Task: estimate the PBE0 result for ordered Ga$_{0.6}$Al$_{0.4}$P$_{0.6}$Sb$_{0.4}$ (Imm2) (-3% biaxial strain in (001), no Poisson relaxation).
Answer: calculated minimum direct energy gap 1.568 eV

Q: What does DFT-r2SCAN give for SrWN$_{3}$ (C2/m)?
A: The B/G is 2.02, the P-wave velocity V$_{P}$ is 5.00 km s⁻¹, the transverse elastic wave velocity v$_{t}$ is 2.73 km s⁻¹, the average speed of sound is 3.04 km s⁻¹, the Debye temperature is 366 K and the minimum lattice thermal conductivity is 0.95 W/m·K.

Task: estimate the DFT-r2SCAN result for MgInGaSe$_{4}$ (I-4) (remark: signs depend on the cell's orientation).
Answer: second-order nonlinear coefficient d$_{14}$ 27.8 pm/V and second-order nonlinear coefficient d$_{31}$ -8.33 pm/V

Q: What does r²SCAN+D3(BJ) give for LaIrH6 (R-3m) (+2.4% biaxial strain in the (11-20) plane)?
A: The lowest zone-centre optic mode frequency (negative when imaginary) is 64.88 cm-1, the average ε$_{∞}$ is 6.092 and the directionally averaged long-wavelength refractive index is 2.468.

Q: What does DFT-r2SCAN give for MnIr$_{5}$Ga$_{4}$ (P4/mmm)?
A: The second-order elastic constant C$_{11}$ is 358 GPa, the second-order elastic constant C$_{12}$ is 186 GPa, the second-order elastic constant C$_{13}$ is 177 GPa, the second-order elastic constant C$_{33}$ is 358 GPa, the second-order elastic constant C$_{44}$ is 89.9 GPa and the second-order elastic constant C$_{66}$ is 101 GPa.

Q: What does DFT-r2SCAN give for MgFeCoP2 (I-4m2)?
A: The volume per atom is 12.6 Å3/atom.

Task: estimate the r²SCAN with spin–orbit coupling result for Sn3TeSeS (P21/m, #11) (remark: The undoped crystal's own electrons and holes change the coefficient by 10 μV/K or more up to 10¹⁹ per cm³ at 600 K and up to 10¹⁹ at 900 K, and the second set's often at heavier doping and lower temperature too. Those values, of which some even have their sign reversed, hang on the gap, and on giving electrons and holes the same relaxation time. r2SCAN usually makes a gap too narrow. HSE06 gives these bands a gap of 0.54 eV).
Answer: undoped Seebeck coefficient along the third-best conducting direction at 300 K -603 μV/K, undoped Seebeck coefficient along the third-best conducting direction at 600 K -338 μV/K and undoped Seebeck coefficient along the third-best conducting direction at 900 K -265 μV/K

Q: What does r²SCAN shifted to the HSE06 gap give for Ca$_{2}$MgS$_{3}$ (Immm)?
A: The RI (long-wavelength limit) is 2.16, the optical permittivity ε$_{opt}$ is 4.67, the real refractive index (589 nm) is 2.24, the static electronic birefringence is 0.004, the refractive-index anisotropy at 589 nm is 0.006 and the constringence is 22.

Task: estimate the r²SCAN+rVV10 result for C$_{15}$H$_{14}$N$_{4}$O$_{5}$ (P-1).
Answer: formation energy per atom -0.27 eV atom⁻¹

Q: What does HSE06 with spin–orbit coupling give for Bi$_{3}$AsS$_{3}$ (P2$_{1}$/m)?
A: The S$_{undoped}$(300 K) with DOS scattering is -106 μV/K, the S$_{undoped}$(600 K) with DOS scattering is -68 μV/K and the S$_{undoped}$(900 K) with DOS scattering is -49 μV/K.

Task: estimate the DFT-r2SCAN result for ZnInAlS$_{4}$ (I-4) (remark: doubtful).
Answer: direction-averaged hole mass m$_{h}$ (harmonic mean) 0.576 m₀

Task: estimate the DFT-r2SCAN result for Hf$_{2}$NiPtCu$_{2}$Al$_{2}$ (P-4m2).
Answer: absorption cross section per unit volume of a small sphere in water from 400 to 700 nm 15 μm²/μm³ and absorption cross section per unit volume of a small sphere in water from 700 to 1350 nm 4.7 μm²/μm³

Task: estimate the DFT-r2SCAN result for Ti$_{2}$Co$_{3}$Ga (P-3m1).
Answer: ⟨V$_{Bader}$⟩(Ti) 9.4 Å³, ⟨V$_{Bader}$⟩(Co) 14.5 Å³ and ⟨V$_{Bader}$⟩(Ga) 13.2 Å³

Task: estimate the DFT-HSE06 result for ordered Cd$_{0.2}$Hg$_{0.8}$Se$_{0.2}$Te$_{0.8}$ (Imm2) (remark: doubtful: it includes the strain energy of another functional's geometry).
Answer: formation energy per atom -0.34 eV atom⁻¹

Task: estimate the DFT-HSE06 result for In$_{2}$Nb$_{3}$Cl$_{9}$ (C2/m).
Answer: calculated E$_{gap}$ 1.41 eV

Task: estimate the r²SCAN+rVV10 result for Sr$_{2}$CuAuSb$_{2}$ (P-6m2).
Answer: n(Sb 5p) per atom summed over filled states 4.5 and occupied Sb 5p band centre relative to E$_{F}$ -3.15 eV

Task: estimate the DFT-r2SCAN result for Li3VO4 (Pnma).
Answer: Li-projected ⟨ω$_{ph}$⟩ 408 cm-1, V-projected ⟨ω$_{ph}$⟩ 419 cm-1 and O-projected ⟨ω$_{ph}$⟩ 442 cm-1

Task: estimate the DFT-r2SCAN result for WTe$_{2}$ (P-6m2).
Answer: powder SHG coefficient 4.83 pm/V, maximum second-order NLO coefficient d for co-polarized fundamental and SH waves 7.00 pm/V and Miller coefficient 0.002 pm/V

Q: What does DFT-r2SCAN give for Ti5Si4 (P41212) (remark: without LO-TO splitting)?
A: The top zone-centre optical mode is 465 cm-1.

Task: estimate the r²SCAN with spin–orbit coupling result for conduction electrons in Ba$_{3}$SnTeS$_{4}$ (Cmcm).
Answer: Seebeck coefficient (1e+18 cm⁻³ doping, 300 K) -436 μV/K, Seebeck coefficient (1e+19 cm⁻³ doping, 300 K) -247 μV/K, Seebeck coefficient (1e+20 cm⁻³ doping, 300 K) -101 μV/K and Seebeck coefficient (1e+21 cm⁻³ doping, 300 K) -29 μV/K

Task: estimate the DFT-r2SCAN result for Sc$_{2}$MgHf (R3m).
Answer: closest Sc–Hf contact distance 3.13 Å and closest Mg–Mg contact distance 3.22 Å

Q: What does DFT-r2SCAN give for TlPtIO$_{6}$ (P312)?
A: The principal EFG component V$_{zz}$ at the Tl site is -12.2 ×10²¹ V/m², the quadrupole asymmetry parameter for thallium is 0.00, the principal EFG component V$_{zz}$ at the I site is 8.50 ×10²¹ V/m², the quadrupole asymmetry parameter for iodine is 0.00, the absolute value of eQV_zz/h at the iodine nucleus is 141 MHz and the highest zero-field quadrupole resonance frequency of the I nuclei is 42.4 MHz.

Task: estimate the r²SCAN+rVV10 result for Ru$_{2}$GeZn (P4/mmm).
Answer: volume per atom 13.3 Å3/atom

Q: What does DFT-HSE06 give for free holes in CsDyS$_{2}$ (P6$_{3}$/mmc)?
A: The Seebeck coefficient (1e+18 cm⁻³ doping, 600 K) is 699 μV/K, the Seebeck coefficient (1e+19 cm⁻³ doping, 600 K) is 501 μV/K, the Seebeck coefficient (1e+20 cm⁻³ doping, 600 K) is 304 μV/K and the Seebeck coefficient (1e+21 cm⁻³ doping, 600 K) is 127 μV/K.

Task: estimate the DFT-r2SCAN result for Ti$_{4}$Cr$_{2}$C$_{3}$As$_{3}$ (C2/c).
Answer: n(As 4s) per atom summed over filled states 1.6, occupied As 4s band centre relative to E$_{F}$ -11.49 eV, n(As 4p) per atom summed over filled states 3.7 and occupied As 4p band centre relative to E$_{F}$ -3.66 eV

Task: estimate the DFT-r2SCAN result for LaAgAl4Ge2 (R-3m).
Answer: n(La 5d) per atom summed over filled states 2.1, occupied La 5d band centre relative to E$_{F}$ -2.86 eV, n(La 4f) per atom summed over filled states 0.2, occupied La 4f band centre relative to E$_{F}$ -1.94 eV, n(Ag 4d) per atom summed over filled states 9.6 and occupied Ag 4d band centre relative to E$_{F}$ -6.93 eV

Q: What does revTPSS give for InB$_{2}$P$_{2}$Sb (P3m1)?
A: The volume per atom is 18.1 Å3/atom.

Task: estimate the DFT-r2SCAN result for Mg$_{6}$Sn$_{2}$Si (Immm).
Answer: m$_{e}$*[100] 0.13 m₀, m$_{e}$*[010] 0.42 m₀ and electron m* (∥ c) 0.52 m₀

Q: What does RPA@r²SCAN give for HfV$_{2}$C$_{2}$ (R-3m) (remark: doubtful: it includes the strain energy of another functional's geometry)?
A: The formation energy per atom is -0.60 eV atom⁻¹.

Task: estimate the DFT-r2SCAN result for a-Al$_{2}$O$_{3}$ with an Y$_{3}$Zr metal gate (remark: a learned potential made the glass).
Answer: workfunction of the detached gate metal 2.898 eV

Task: estimate the DFT-r2SCAN result for the (10-10) surface of Y2O2(CN2) (P63/mmc) (ending in half a plane of CN2 over YO).
Answer: offset of occupied surface levels above the VB edge 0.47 eV, surface LUMO depth below the bulk conduction band minimum 0.11 eV and half the trace of the surface stress tensor (tensile positive) 1.4 N/m

Task: estimate the PET-MAD-S 1.6 (machine-learned potential) result for Ca$_{2}$Ag$_{3}$Au$_{3}$Ga$_{4}$ (Imm2).
Answer: volume per atom 19.5 Å3/atom